Calculated properties

Within SevenNet-l3i5 (machine-learned potential), magnesium zinc sulfide (MgZn3S4) (P3m1, No. 156) is found to have a unit cell volume of 167.5 Å³ and a number of formula units Z of 1.

lanthanum nickel boride (LaNi2B2) (I4/mmm, No. 139) was studied in r²SCAN, where its unit cell volume equals 134.6 Å³, its number of formula units Z equals 2 and its volume per atom equals 13.46 Å³.

indium gallium nitride (InGaN2) (P-4m2, No. 115) was studied in revPBE, where its unit cell volume equals 57.14 Å³ and its number of atoms in the cell equals 4.

Within SevenNet-l3i5+D3(BJ) (machine-learned potential), corundum-type In2O3 (R-3c, No. 167) is found to have a unit cell volume (hexagonal axes) of 391.2 Å³ and a number of atoms in the cell of 30.